Computed values

RuSe2 (P42/mnm)
functional: HSE06
unit cell volume: 118.9 Å³
number of atoms in the cell: 6

Zr7Ni6 (R-3m)
functional: PBEsol
unit cell volume (hexagonal axes): 622.9 Å³
number of formula units Z: 3

rhombohedral OsRu₈As₆ (R3̄, #148)
functional: r2SCAN
unit cell volume (hexagonal axes, Z = 3): 688.1 Å³

orthorhombic CuIrAl₁₀ (Pmmm, #47)
functional: r2SCAN
conventional cell volume (12 atoms): 181.1 Å³